Simulation summary

With r²SCAN with HSE06 band edges, we obtain for a titanium interstitial in Ruddlesden–Popper Sr3Ti2O7 (I4/mmm) (remark: further charges may be stable) a (1+/0) level relative to the valence band maximum of 3.44 eV and a donor ionization energy (1+/0) of 0.00 eV.
With r²SCAN with HSE06 band edges, we obtain for Ca vacancy in CaGe2O5 (P-1) a (2+/1+) level relative to the valence band maximum of 0.31 eV, a (2+/1+) level's depth below the conduction band minimum of 4.31 eV, a (1-/2-) level relative to the valence band maximum of 1.64 eV and a (1-/2-) level's depth below the conduction band minimum of 2.98 eV.